Simulation summary

CuAlSnSe4 in I-4 by r2SCAN+rVV10 and r2SCAN (remark: signs depend on the cell's orientation) -> e14 coefficient 0.14 C m⁻², e15 coefficient 0.09 C m⁻², e31 coefficient 0.05 C m⁻², e36 coefficient 0.15 C m⁻²
triclinic ZnGa$_2$Se$_2$S$_2$ in P1, No. 1 by DFT (r2SCAN) (remark: signs depend on the cell's orientation) -> e31 coefficient 0.00 C m⁻², e32 coefficient -0.01 C m⁻², e33 coefficient 0.00 C m⁻², e34 coefficient 0.01 C m⁻², e35 coefficient 0.03 C m⁻², e36 coefficient -0.11 C m⁻²
orthorhombic PrBS$_3$ in Pna2$_1$, No. 33 by DFT (r2SCAN) (remark: signs depend on the cell's orientation) -> e15 coefficient -0.35 C m⁻², e24 coefficient -0.08 C m⁻², e31 coefficient -0.21 C m⁻², e32 coefficient -0.16 C m⁻², e33 coefficient 0.05 C m⁻²
trigonal La$_6$MgSn$_2$S$_{14}$ in P3, No. 143 by DFT (r2SCAN) (remark: signs depend on the cell's orientation) -> e11 coefficient 0.01 C m⁻², e14 coefficient 0.01 C m⁻², e15 coefficient 0.10 C m⁻², e22 coefficient -0.03 C m⁻², e31 coefficient 0.43 C m⁻², e33 coefficient -1.31 C m⁻²